{"formula": "CoHfNiSi₂", "sg": "No. 119", "xc": "PET-OMat-S (machine-learned potential)", "volume of the conventional unit cell [Å³]": 134.4, "number of formula units Z": 2}